formula	symmetry	functional	result
RuS3O9	Cc	DFT (r2SCAN)	mh* (15° from c) 11 m0; hole effective mass along the b axis 20 m0; effective hole mass along a direction tilted 15° from the normal to the b–c plane 30 m0
Pt3Al	I4/mcm	DFT (r2SCAN)	density of states at the Fermi level with spin-orbit coupling 0.51 per eV per atom; cohesive energy with SOC 5.46 eV atom⁻¹
ordered Ge1.5Si1.5N4	C2	revPBE0	calculated minimum direct band gap 5.587 eV
CuTa2F12	P-1	r2SCAN+U+rVV10	Vzz(Cu) 26.1 ×10²¹ V/m²; quadrupole asymmetry parameter for copper 0.82; absolute value of the nuclear quadrupole coupling constant of copper 139 MHz; position of the highest-frequency peak in the copper NQR spectrum 76.8 MHz; Vzz(Ta) -9.92 ×10²¹ V/m²; quadrupole asymmetry parameter for tantalum 0.92